DFT results

Task: estimate the r2SCAN+rVV10 result for MgTe (magnesium telluride) (R3̄m) (T = 600 K).
Answer: phononic part of the thermal conductivity 2.9 W/m·K, isotopically pure κ_ph 2.9 W/m·K, κ_lat (grain size 100 nm) 2.0 W/m·K, lattice thermal diffusivity 2.4 mm²/s, volumetric heat capacity at constant volume 1.23 MJ/(m³ K) and heat-capacity-weighted phonon–phonon linewidth in per cent of frequency 3.7